We ran r2SCAN+rVV10 on B2 FeCo (space group Pm-3m) and found that its imaginary part of the interband dielectric function averaged over 800–2500 nm is 12.3, its volume-normalized absorption cross-section of a small spherical particle in water, averaged over λ = 700–1350 nm is 6.4 μm² per μm³ and its volume-normalized absorption cross-section of a small spherical particle in water, averaged over λ = 400–700 nm is 13.4 μm² per μm³.
When Ta4GeB (space group P4/mcc) is calculated with DFT (r2SCAN), the imaginary part of the interband dielectric function averaged over 800–2500 nm is 31.9, the volume-normalized absorption cross-section of a small spherical particle in water, averaged over λ = 700–1350 nm is 4.5 μm² per μm³ and the volume-normalized absorption cross-section of a small spherical particle in water, averaged over λ = 400–700 nm is 11.1 μm² per μm³.